Simulation summary

With r2SCAN, we obtain for TiPdAs in P-62m a volume of the unit cell (Z = 3) of 142.3 Å³.

Calculations on CHf3MoN3 in Pm-3m with HSE06 yield a volume of the unit cell of 92.18 Å³ and a number of formula units Z of 1.

Calculations on CuLuSeTe in P3m1 with r2SCAN yield a volume of the unit cell of 97.68 Å³ and a number of atoms in the cell of 4.

Calculations on HgScAu in P-62m with PBEsol yield a volume of the unit cell of 175.8 Å³ and a number of formula units Z of 3.

With r2SCAN, we obtain for BaO4Tm2 in Cmcm a volume of the unit cell of 423.4 Å³ and a number of atoms in the cell of 28.

With HSEsol, we obtain for Cu16Cd8Si7PoTe32 in P-42m a volume of the unit cell (Z = 1) of 1775 Å³.

Calculations on Cl6K2Tc in Fm-3m with HSE06+D3 yield a volume of the unit cell of 905.0 Å³ and a number of atoms in the cell of 36.

With LDA, we obtain for HfIr2Zn in P4/mmm a volume of the unit cell of 59.24 Å³ and a number of formula units Z of 1.

With r2SCAN, we obtain for KNdTe2 in R-3m a volume of the unit cell (hexagonal axes, 12 atoms) of 453.4 Å³.

Calculations on zircon-type LaO4V with PBEsol yield a volume of the unit cell (Z = 4) of 359.1 Å³.

With PBEsol, we obtain for GeMgRh4Zn2 in P4/mmm a volume of the unit cell (Z = 1) of 107.8 Å³.

With rVV10, we obtain for Zr4SSe6Te in P3m1 a volume of the unit cell of 315.4 Å³ and a number of atoms in the cell of 12.

Calculations on InN3SiZn in Cc with PBEsol yield a volume of the unit cell of 283.2 Å³ and a number of atoms in the cell of 24.

Calculations on Au4Cd3Ti2 in P-3m1 with HSEsol yield a volume of the unit cell (Z = 1) of 157.6 Å³ and a volume per atom of 17.52 Å³.

With BLYP, we obtain for Ba4Cu3Ge20 in Pm-3n a volume of the unit cell (54 atoms) of 1356 Å³ and a volume per atom of 25.11 Å³.

Calculations on As2O8RuTi in Amm2 with SevenNet-0 (machine-learned potential) yield a volume of the unit cell of 309.9 Å³ and a number of atoms in the cell of 24.

Calculations on As2NdPd2 in I4/mmm with SevenNet-l3i5 (machine-learned potential) yield a volume of the unit cell of 195.2 Å³, a number of atoms in the cell of 10 and a volume per atom of 19.52 Å³.

With HSE06, we obtain for Y2Pd2CdHgGe4 in C222 a volume of the unit cell (20 atoms) of 391.0 Å³.

With PET-OMat-S (machine-learned potential), we obtain for CaMgSb in I4/mmm a volume of the unit cell of 323.6 Å³ and a number of atoms in the cell of 12.

Calculations on C15 Cr2Nb in Fd-3m with AM05 yield a volume of the unit cell of 323.5 Å³ and a number of formula units Z of 8.

Calculations on wurtzite SZn with r2SCAN yield a volume of the unit cell of 78.27 Å³, a number of formula units Z of 2 and a volume per atom of 19.57 Å³.

With PET-OMAD-S (machine-learned potential), we obtain for HfZrN2 in P4/mmm a volume of the unit cell of 46.26 Å³, a number of formula units Z of 1 and a volume per atom of 11.56 Å³.

Calculations on AuSn4 in P4/mcc with PBE yield a volume of the unit cell (10 atoms) of 260.9 Å³.

With r2SCAN, we obtain for Hf3O12Sr4Ti in P-1 a volume of the unit cell (20 atoms) of 264.6 Å³.

With PET-OMat-S (machine-learned potential), we obtain for NSiTi in I4_1md a volume of the unit cell of 137.3 Å³ and a number of formula units Z of 4.

With r2SCAN+D3(BJ)+SOC, we obtain for ordered Hg0.75Zn0.25S in I-42m a volume of the unit cell of 378.1 Å³ and a number of atoms in the cell of 16.

With HSE06+D3(BJ), we obtain for As2Se3 in P-3m1 a volume of the unit cell (5 atoms) of 109.4 Å³.

Calculations on TaNbSe8 in P422 with PET-OMAD-S (machine-learned potential) yield a volume of the unit cell (10 atoms) of 219.6 Å³.

With r2SCAN+rVV10, we obtain for AsSn in C2/m a volume of the unit cell of 670.3 Å³ and a number of formula units Z of 12.

With r2SCAN, we obtain for Mg3IrAu2 in P4/mmm a volume of the unit cell of 98.83 Å³ and a number of formula units Z of 1.

With TM, we obtain for GePt6Ta in P4/mmm a volume of the unit cell of 121.9 Å³, a number of formula units Z of 1 and a volume per atom of 15.24 Å³.

Calculations on MgO in P-6m2 with r2SCAN yield a volume of the unit cell of 93.80 Å³ and a number of formula units Z of 5.